formula, symmetry, theory, interband ε2 (3 eV), interband ε2 (5 eV)
orthorhombic Ca2Pd4Zn3, No. 64, r2SCAN, 8.6, 4.6